Simulation summary

MgAl2O4 (space group R3m) by r2SCAN → bulk over shear modulus 1.83, longitudinal sound speed 9.82 km/s, transverse sound speed 5.52 km/s, mean sound speed 6.14 km/s, Debye temperature 866 K, minimum lattice thermal conductivity 2.6 W/(m K) [expt.: MgAl2O4 (Fd-3m): Debye temperature = 862 K (300 K, from elastic constants); MgAl2O4 (spinel, Fd-3m): longitudinal speed of sound = 9730 m/s (polycrystal), transverse speed of sound = 5.471 km/s (single crystal, 298 K, Hill average from single-crystal elastic constants, ultrasonic pulse)]